Computed values

According to r2SCAN with spin–orbit coupling, electrons in ScInS3 [P21/m] has a peak thermoelectric power factor per relaxation time at 300 K of 14 ×10¹⁰ W/(m K² s), a peak thermoelectric power factor per relaxation time at 600 K of 34 ×10¹⁰ W/(m K² s) and a peak thermoelectric power factor per relaxation time at 900 K of 48 ×10¹⁰ W/(m K² s).
At the r2SCAN with spin–orbit coupling level, p-type conduction in tetragonal Ba2SrSc2O6 [I4/mmm, no. 139] shows a peak thermoelectric power factor per relaxation time at 300 K of 5.7 ×10¹⁰ W/(m K² s), a peak thermoelectric power factor per relaxation time at 600 K of 14 ×10¹⁰ W/(m K² s) and a peak thermoelectric power factor per relaxation time at 900 K of 29 ×10¹⁰ W/(m K² s).
According to HSE06 with spin–orbit coupling, free carriers (electrons) in orthorhombic BaSn2O3 [Imma, no. 74] has a peak thermoelectric power factor per relaxation time at 300 K of 7.9 ×10¹⁰ W/(m K² s), a peak thermoelectric power factor per relaxation time at 600 K of 20 ×10¹⁰ W/(m K² s) and a peak thermoelectric power factor per relaxation time at 900 K of 33 ×10¹⁰ W/(m K² s).
According to HSE06 with spin–orbit coupling, electrons in ZnInAlF6 [Imma] has a peak thermoelectric power factor per relaxation time at 300 K of 9.7 ×10¹⁰ W/(m K² s), a peak thermoelectric power factor per relaxation time at 600 K of 22 ×10¹⁰ W/(m K² s) and a peak thermoelectric power factor per relaxation time at 900 K of 26 ×10¹⁰ W/(m K² s).
At the HSE06 with spin–orbit coupling level, free carriers (electrons) in cubic Mg3ZnTe4 [P-43m, no. 215] shows a peak thermoelectric power factor per relaxation time at 900 K for a thermopower magnitude of 100 μV/K or more of 17 ×10¹⁰ W/(m K² s).
At the HSE06 with spin–orbit coupling level, p-type conduction in cubic antiperovskite Sr3BiN shows a peak thermoelectric power factor per relaxation time at 300 K of 3.0 ×10¹⁰ W/(m K² s), a peak thermoelectric power factor per relaxation time at 600 K of 7.5 ×10¹⁰ W/(m K² s) and a peak thermoelectric power factor per relaxation time at 900 K of 14 ×10¹⁰ W/(m K² s).
At the HSE06 with spin–orbit coupling level, electrons in calcite CaCO3 [R-3c] shows a peak thermoelectric power factor per relaxation time at 300 K of 14 ×10¹⁰ W/(m K² s), a peak thermoelectric power factor per relaxation time at 600 K of 38 ×10¹⁰ W/(m K² s) and a peak thermoelectric power factor per relaxation time at 900 K of 50 ×10¹⁰ W/(m K² s).
At the r2SCAN with spin–orbit coupling level, electrons in Ba2MgP2 [Ibam] (remark: The undoped crystal's own electrons and holes change the coefficient by 10 μV/K or more up to 10¹⁸ per cm³ at 900 K, and the second set's often at heavier doping and lower temperature too. Those values hang on the gap, and on giving electrons and holes the same relaxation time. r2SCAN usually makes a gap too narrow. HSE06 gives these bands a gap of 1.27 eV) shows a peak thermoelectric power factor per relaxation time at 300 K for a thermopower magnitude of 100 μV/K or more of 3.0 ×10¹⁰ W/(m K² s) and a peak thermoelectric power factor per relaxation time at 600 K for a thermopower magnitude of 100 μV/K or more of 10 ×10¹⁰ W/(m K² s).